First-principles data

1. rhombohedral Ca-Pd-Pt compound CaPd$_2$Pt [R-3m]: DFT (r2SCAN) bandwidth of hyperbolic dispersion 0.00 eV, average interband ε₂ between 800 and 2500 nm 46
2. orthorhombic Sc-Pd-Al compound ScPdAl [Pnma]: DFT (r2SCAN) bandwidth of hyperbolic dispersion 0.00 eV, average interband ε₂ between 800 and 2500 nm 37
3. orthorhombic Hf-Co-Pt compound Hf$_6$CoPt$_2$ [Amm2]: DFT (r2SCAN) bandwidth of hyperbolic dispersion 0.00 eV, average interband ε₂ between 800 and 2500 nm 50
4. tetragonal Sr-Sn-Bi compound Sr$_3$Sn$_4$Bi [I4/mcm]: DFT (r2SCAN) bandwidth of hyperbolic dispersion 0.00 eV, average interband ε₂ between 800 and 2500 nm 23